crystal & symmetry & method & result \\
\hline
AuAlBi & P4/nmm & r²SCAN & imaginary part of the interband dielectric function at 0.5 eV 74; imaginary part of the interband dielectric function at 0.75 eV 56; imaginary part of the interband dielectric function at 1 eV 47; imaginary part of the interband dielectric function at 1.25 eV 37; imaginary part of the interband dielectric function at 1.5 eV 28; imaginary part of the interband dielectric function at 2 eV 24 \\
Sc5GaGe2 & I4/mcm & r²SCAN & imaginary part of the interband dielectric function at 3 eV 10; imaginary part of the interband dielectric function at 5 eV 9.3 \\
FeCoRh6 & P4/mmm & r²SCAN & imaginary part of the interband dielectric function at 3 eV 16; imaginary part of the interband dielectric function at 5 eV 5.1 \\
Mg2Pd3Ga2 & C2/m & r²SCAN & imaginary part of the interband dielectric function at 0.5 eV 55; imaginary part of the interband dielectric function at 0.75 eV 28; imaginary part of the interband dielectric function at 1 eV 22; imaginary part of the interband dielectric function at 1.25 eV 19; imaginary part of the interband dielectric function at 1.5 eV 19; imaginary part of the interband dielectric function at 2 eV 13 \\
Sn3TeS2 & Immm & r2SCAN+rVV10 & imaginary part of the interband dielectric function at 3 eV 19; imaginary part of the interband dielectric function at 5 eV 4.7 \\
Ta4CSe5 & C2/m & r²SCAN & imaginary part of the interband dielectric function at 3 eV 11; imaginary part of the interband dielectric function at 5 eV 9.8 \\
Y2MgGe2 & P4/mbm & r²SCAN & imaginary part of the interband dielectric function at 3 eV 15; imaginary part of the interband dielectric function at 5 eV 9.4 \\
ScRh6Ge4 & P-6m2 & r²SCAN & imaginary part of the interband dielectric function at 3 eV 14; imaginary part of the interband dielectric function at 5 eV 9.6 \\
Rh3AuZn4 & Pmmm & r²SCAN & imaginary part of the interband dielectric function at 3 eV 12; imaginary part of the interband dielectric function at 5 eV 7.2 \\
SrPtIn3 & I4mm & r²SCAN & imaginary part of the interband dielectric function at 3 eV 10; imaginary part of the interband dielectric function at 5 eV 4.8 \\
Cu3Ag2Au2 & C2/m & r²SCAN & imaginary part of the interband dielectric function at 0.5 eV 87; imaginary part of the interband dielectric function at 0.75 eV 29; imaginary part of the interband dielectric function at 1 eV 11; imaginary part of the interband dielectric function at 1.25 eV 5.3; imaginary part of the interband dielectric function at 1.5 eV 3.0; imaginary part of the interband dielectric function at 2 eV 5.1 \\
LaMg4Ag2 & P42/mnm & r²SCAN & imaginary part of the interband dielectric function at 0.5 eV 96; imaginary part of the interband dielectric function at 0.75 eV 67; imaginary part of the interband dielectric function at 1 eV 44; imaginary part of the interband dielectric function at 1.25 eV 32; imaginary part of the interband dielectric function at 1.5 eV 28; imaginary part of the interband dielectric function at 2 eV 19 \\
Ti2PdN & R3m & r²SCAN & imaginary part of the interband dielectric function at 0.5 eV 65; imaginary part of the interband dielectric function at 0.75 eV 54; imaginary part of the interband dielectric function at 1 eV 49; imaginary part of the interband dielectric function at 1.25 eV 36; imaginary part of the interband dielectric function at 1.5 eV 20; imaginary part of the interband dielectric function at 2 eV 23 \\
Mg2RhSi2 & C2/m & r²SCAN & imaginary part of the interband dielectric function at 0.5 eV 46; imaginary part of the interband dielectric function at 0.75 eV 37; imaginary part of the interband dielectric function at 1 eV 36; imaginary part of the interband dielectric function at 1.25 eV 24; imaginary part of the interband dielectric function at 1.5 eV 17; imaginary part of the interband dielectric function at 2 eV 15 \\
La3Ir2Zn3 & Cmcm & r²SCAN & imaginary part of the interband dielectric function at 3 eV 14; imaginary part of the interband dielectric function at 5 eV 6.0 \\
ScTaCo4 & F-43m & r²SCAN & imaginary part of the interband dielectric function at 3 eV 21; imaginary part of the interband dielectric function at 5 eV 8.5 \\